First-principles data

## AlAsBN [Pmm2]
GGA-PBEsol results
unit cell volume: 48.41 Å³
number of atoms in the cell: 4

## Pd3H2 [P-3m1]
r2SCAN meta-GGA results
unit cell volume: 49.75 Å³
number of formula units Z: 1

## Cs2Mg5Sn3 [I4/mmm]
GGA-PBEsol results
unit cell volume (Z = 2): 614.8 Å³

## Fe2Lu3Si3 [Cmcm]
GGA-PBEsol results
unit cell volume (32 atoms): 529.3 Å³